Simulation summary

Formula  Space group  Case  Method  Remark  Result  expt.
SnSi2Ge3  Cmc21  -  SevenNet-0 (machine-learned potential)  without LO-TO splitting  top zone-centre optical mode 335 cm-1  -
m-zirconium(IV) oxide  -  C replacing O neighboring Ge replacing Zr (C_O–Ge_Zr)  r2SCAN  -  association energy ((C_O-Ge_Zr)[2+] from C_O[2+] + Ge_Zr[0], energy released on pairing) 2.72 eV; association energy ((C_O-Ge_Zr)[2−] from C_O[2−] + Ge_Zr[0], energy released on pairing) 1.37 eV  -
MnSbPoO6  Cc  -  HSE06  -  calculated min. direct gap 2.70 eV; calculated SOC-corrected band gap 2.35 eV  -
Co2FeAl  Fm-3m  -2% (001) biaxial strain  HSE06  -  wavenumber of the lowest-lying optical phonon at the Brillouin zone centre (negative if imaginary) 239.9 cm-1  -
SrBiO2I  Cmcm  -  r2SCAN  -  C44 21.1 GPa; C55 22.6 GPa; C66 13.9 GPa  -
Sr2CePaO6  P2_1/c  -  r2SCAN  -  average Bader volume of Sr 17.4 Å^3; average Bader volume of Ce 17.9 Å^3; average Bader volume of Pa 15.7 Å^3; average Bader volume of O 15.9 Å^3  -
Pd7Se2 (10-4)  P2_1/c  -  the study of adsorption in HSE06 (starting from r2SCAN's structures)  -  energy of oxygen adsorption with the Heyd–Scuseria–Ernzerhof (HSE06) functional 2.17 eV  -
amorphous WO3  -  electrons trapped by the film itself, mean over sites  HSE06  this method missed its lab check; a learned potential made the glass  vertical trap level above the valence band edge for q = -1 → 0 2.65 eV; vertical transition level (-1 → 0), depth below the conduction band minimum 1.11 eV; vertical trap level above the valence band edge for q = -2 → -1 3.40 eV; vertical transition level (-2 → -1), depth below the conduction band minimum 0.37 eV  -
SrPt5Si2  Immm  -  r2SCAN  metallic, and in good metals electrons carry most of the heat  bulk modulus divided by modulus of rigidity 2.29; longitudinal speed of sound 4.34 km s⁻¹; shear-wave speed c_s 2.28 km s⁻¹; mean sound velocity v_m 2.55 km s⁻¹; Debye temp. 295 K; minimum lattice thermal conductivity κ_min 0.75 W/mK  -
δ′-dititanium nitride  -  -1% (100) biaxial strain  r2SCAN  -  lattice parameter c 8.765 Å; density ρ 4.898 g cm⁻³; ⟨d_NN⟩ 2.036 Å; shortest center-to-vertex distance in the N coordination polyhedron 2.036 Å; maximum distance from N to its first-shell neighbors 2.083 Å; out-of-plane strain normal to (100) 0.608 %  unstrained Ti2N (P42/mnm): density 4.913 g/cm³ (X-ray density); unstrained Ti2N (tetragonal ordered, I41/amd): a = 4.226, c = 8.452 Å (annealed at 800 K)
Ia-3 Gd2O3(110)/P-43m Cu3TaS4(110) interface  -  -  r2SCAN+rVV10 with HSE06 band edges  4f levels left out  valence band lineup (Gd2O3 measured from Cu3TaS4) -1.24 eV; conduction band lineup (Gd2O3 measured from Cu3TaS4) 1.31 eV  -
Cd2GeS4  I-42m  -  r2SCAN+rVV10  -  Cd-site V_zz 1.70 ×10²¹ V/m²; η_Q(Cd) 0.00; Ge-site V_zz 2.74 ×10²¹ V/m²; η_Q(Ge) 0.00; size of the Ge NMR quadrupolar coupling C_Q 13.0 MHz; highest nuclear quadrupole resonance frequency of germanium 2.17 MHz  -
SrPdO2  Cmme  -  r2SCAN  -  reflectivity (450 nm) 19 %; reflectivity (550 nm) 16 %; reflectivity (633 nm) 21 %; reflectivity (650 nm) 23 %  -
AgMg2InTe4  I-42m  Mg on Ag's site  r2SCAN+rVV10 with HSE06 band edges  further charges may be stable  number of unpaired electrons (q = +1) 0.00; number of unpaired electrons (q = 0) 1  -
K2Na2MgZn3P4  Fmm2  [100] axis strained by +3%, remaining dimensions unchanged  HSE06  -  wavenumber of the lowest-lying optical phonon at the Brillouin zone centre (negative if imaginary) 89.86 cm-1  -
amorphous Si82Al18 oxynitride with 73% N  -  -  r2SCAN+rVV10  a learned potential made the glass  harmonic lattice specific heat C_V at 500 K 0.964 J/(g K); harmonic lattice specific heat C_V at 600 K 1.03 J/(g K)  -